Calculated properties

According to r²SCAN, monoclinic Sc$_{2}$MoMn$_{3}$ [C2/m] has a quadrupole coupling size (Mo) of 2.97 MHz and a highest NQR line (Mo) of 0.832 MHz.

According to r2SCAN+U, monoclinic MnRhZrO$_{5}$ [P2$_{1}$/c] has a volume of 11 Å³/atom.

According to r2SCAN with HSE06 band edges, a Si-site vacancy (V$_{\mathrm{Si}}$) in 21R-silicon carbide (Wyckoff position 3a (0, 0, 0.62)) has a transition level above valence band (+2/+1) of 1.50 eV, a transition level below conduction band (+2/+1) of 1.23 eV, a transition level above valence band (+1/-1) of 1.77 eV, a transition level below conduction band (+1/-1) of 0.96 eV, a transition level above valence band (-1/-2) of 2.46 eV and a transition level below conduction band (-1/-2) of 0.27 eV.

According to r2SCAN+D3(BJ)-ATM, NaLi2VS2Se2 [Cmm2] has a static dielectric constant of 4.

According to r2SCAN+rVV10, monoclinic RbPa$_{3}$S$_{6}$ [P2$_{1}$/m] has a net spin moment (with spin-orbit coupling) of 3.74 μB per formula unit.

At the r²SCAN level, crystalline ZrAlC2 on amorphous HfSiO4 (remark: a learned potential made the glass; this method failed its lab check) shows an effective work function of 3.910 eV.

At the r²SCAN level, tetragonal SrY$_{2}$Mg$_{3}$ [P4/mmm] shows a width of hyperbolic range of 0.00 eV and a mean interband ε2 from 800 to 2500 nm of 28.

At the r²SCAN level, tetragonal Pd$_{5}$CuAu$_{4}$ [P4/mmm] shows a bulk modulus of 171 GPa.

According to optB86b-vdW, Ba substituting for K in a sheet of KOsOBr4 (1 in 4) (remark: doubtful: the cells may be in different spin or electronic states, so their differences needn't come from the stated change) has a net spin moment of the cell of 0.993 μB.

At the r2SCAN+rVV10 with HSE06 band edges level, Br replacing Se (Br$_{\mathrm{Se}}$) in orthorhombic KAuSe [Cmcm] (defect formation energy minimized over growth conditions) shows a formation energy with Fermi level at valence band top (charge +1) of 1.23 eV and a formation energy with Fermi level at valence band top (charge -1) of 3.48 eV.

At the optPBE-vdW level, C replacing N (C$_{\mathrm{N}}$) in orthorhombic SrCa$_{2}$ZnN [Pmmm] (1 of 6 replaced) (remark: doubtful: it includes the strain energy of another functional's geometry) shows a substitution energy of 3.2 eV.

At the r²SCAN level, tetragonal FePd$_{4}$CuGa$_{2}$ [P4/mmm] shows a plasma frequency of 4.55 eV, a rms Fermi velocity of 5.10 ×10⁵ m/s, a resistivity times mean free path of 13.9 ×10⁻¹⁶ Ω m², a lowest plasma frequency of 2.83 eV, a highest plasma frequency of 5.20 eV and a resistivity times mean free path along best axis of 10.8 ×10⁻¹⁶ Ω m².

According to r²SCAN, tetragonal La$_{3}$Au$_{2}$In [P4/mmm] has a shear modulus of 19.9 GPa, a Young's modulus of 54.1 GPa, a Poisson ratio of 0.36, a density of 9.10 g/cm³, a hydrostatic bulk modulus of 63.6 GPa and a universal anisotropy index of 0.33.

According to r2SCAN+U, monoclinic CaVO$_{3}$ [P2$_{1}$/c] has a largest atomic moment of 0.84 μB, a magnetisation of 0.22 T and a lead of parallel spins over the best other order of 7.2 meV per magnetic atom.

According to HSE, the H interstitial (H$_{\mathrm{i}}$) in monoclinic SrSiN$_{2}$ [P2$_{1}$/c] has a transition level above valence band (+1/-1) of 2.35 eV and a transition level below conduction band (+1/-1) of 1.72 eV.

According to r2SCAN + spin-orbit coupling, p-type carriers in tetragonal tantalum arsenide (TaAs) [I4$_{1}$md] (remark: The undoped crystal's own electrons and holes change the coefficient by 10 μV/K or more up to 10²⁰ per cm³ at 300 K, up to 10²⁰ at 600 K and up to 10²¹ at 900 K, and the second set's often at heavier doping and lower temperature too. Those values, of which some even have their sign reversed, hang on the overlap, and on giving electrons and holes the same relaxation time. r2SCAN can close a real gap. HSE06 gives these bands no gap) has a Seebeck coefficient at 900 K (doping 1e+18 per cm³) of -21 μV/K, a Seebeck coefficient at 900 K (doping 1e+19 per cm³) of -19 μV/K, a Seebeck coefficient at 900 K (doping 1e+20 per cm³) of 4 μV/K and a Seebeck coefficient at 900 K (doping 1e+21 per cm³) of 70 μV/K.